We ran r2SCAN meta-GGA on LiAuPo [F-43m] and found that its formation energy relative to the convex hull is 9 meV per atom, its cohesion energy is 2.89 eV atom⁻¹, its density of states at the Fermi level is 0.10 per eV per atom, its band-structure Sommerfeld coefficient γ_band is 0.69 mJ/(mol K²), its crystallographic density D_x is 9.41 g/cm^3 and its ΔE_f with SOC is -0.454 eV atom⁻¹.
When Ta5V5Ge6 [Amm2] is calculated with r2SCAN meta-GGA, the formation energy relative to the convex hull is 11 meV per atom, the cohesion energy is 5.83 eV atom⁻¹, the density of states at the Fermi level is 0.49 per eV per atom, the band-structure Sommerfeld coefficient γ_band is 18.4 mJ/(mol K²), the crystallographic density D_x is 10.96 g/cm^3 and the ΔE_f with SOC is -0.436 eV atom⁻¹.